{"formula": "γ-Ti3O5", "case": "-2.4% uniaxial strain parallel to [100]", "xc": "r2SCAN meta-GGA", "first-shell Ti bond distance (max.) [angstrom]": 2.147, "mean strain normal to the load axis [%]": 0.793}